[GW (G0W0 from r2SCAN)] orthorhombic SnCd2O4: calculated Eg (direct) = 2.20 eV, spectral weight of the quasiparticle peak at the VBM = 0.76, renormalisation factor Z at the conduction-band minimum = 0.83, calculated min. direct gap (incl. SOC) = 2.20 eV
[HSE] NbFeS3 (P2_1/m): calculated Eg (direct) = 0.49 eV
[r²SCAN] Al2ZnB2ON4 (P2_1): calculated Eg (direct) = 2.49 eV
[HSE] VSr2F7 (P2_1/c): calculated Eg (direct) = 4.48 eV
[HSE] Cr2TiSe4 (C2/m): calculated Eg (direct) = 0.28 eV
[HSE] V5Sr3O12 (I4_1/acd): calculated Eg (direct) = 2.04 eV
[HSE] FeAs2O4 (P4_2/mbc): calculated Eg (direct) = 2.83 eV
[HSE] C13H13F2NO5 (P-1): calculated Eg (direct) = 3.33 eV, calculated fundamental gap including spin–orbit effects = 3.23 eV